Computed values

[r2SCAN] GaCo₂Tb₆ (space group Immm): max. spin moment in a sphere (excl. 4f moments) = 0.89 μ_B
[N12-SX] Al₂Ga₄As₃Sb₃ (space group P3m1), -1.5% biaxial strain in the (0001) plane: computed E_g^dir = 0.517 eV